PdNiTa in No. 63 was studied in DFT-r2SCAN, where its mean interband ε2 from 800 to 2500 nm equals 36.
Within DFT-r2SCAN, ZnRh4Ge2 in No. 123 is found to have a mean interband ε2 from 800 to 2500 nm of 15.